| Compound | Space group | Case | Functional | Remark | Result |
|---|---|---|---|---|---|
| Ir2RhLa | R-3m | - | DFT-r2SCAN | - | average atomic basin volume of lanthanum from Bader analysis 19.2 Å³; average atomic basin volume of rhodium from Bader analysis 16.2 Å³; average atomic basin volume of iridium from Bader analysis 19.0 Å³ |
| AlRh5Fe2 | Pbam | - | DFT-r2SCAN | - | net magnetization 1.04 T; spin polarization ratio at the Fermi level 10 % |
| Cs6HCl3F2 | C2/m | - | r2SCAN+rVV10 | - | ΔE_hull 40 meV/atom; cohesive energy per atom 3.21 eV/atom; density 3.86 g/cc |
| RaZn(CO3)2 | R-3 | - | DFT-r2SCAN | - | enthalpy of formation -1.96 eV/atom |
| (10-10)-oriented Ni7Sc3B2 surface | P6_3/mmc | - | RPBE | - | RPBE ΔE_ads(*C) 1.81 eV |
| MnRh4Sn2 | R-3m | - | DFT-r2SCAN | - | absolute local spin moment on Mn including SOC 3.92 μ_B |
| Zr5HfC4 | C2/m | - | DFT-r2SCAN | - | reflectivity at 450 nm 39 %; reflectivity at 550 nm 39 %; reflectivity at 633 nm 47 %; reflectivity at 650 nm 49 % |
| Ba5Nd8Mn4O21 | I4/m | - | r2SCAN+U | - | frequency of the highest phonon mode 590 cm-1; highest zone-center longitudinal optical phonon frequency 580 cm-1; arithmetic mean of the phonon frequencies 254 cm-1; Debye temperature Θ_D based on the mean phonon frequency ⟨ω⟩ 487 K; largest frequency gap in the phonon band structure 0 cm-1; zero-point energy (ZPE) 47.2 meV/atom |
| CaMgPt2Ga2 | P-3m1 | - | DFT-r2SCAN | - | C_abs/V of a small sphere in water (400–700 nm) 29 μm²/μm³; C_abs/V of a small sphere in water (700–1350 nm) 5.0 μm²/μm³ |
| ScFeF6 | R-3 | at 300 K | r2SCAN+U | - | κ_lat 4.5 W m⁻¹ K⁻¹; k_L (no isotope scattering) 4.5 W m⁻¹ K⁻¹; lattice thermal conductivity at a crystallite size of 100 nm 4.1 W m⁻¹ K⁻¹; lattice thermal diffusivity α_L 1.8 mm²/s; volumetric heat capacity at constant volume 2.46 MJ/(m³ K); heat-capacity-weighted anharmonic linewidth (% of frequency) 3.3 |
| TaCoSr2O6 | Fm-3m | Ta_Sr | r2SCAN with HSE06 band edges | further charges may be stable | photoluminescence linewidth at 300 K for recombination of a valence-band hole with the defect in charge state +1 0.46 eV |
| C16H26N2O7 | P1 | - | r2SCAN+rVV10 | - | average electron effective mass 23.00 m₀ |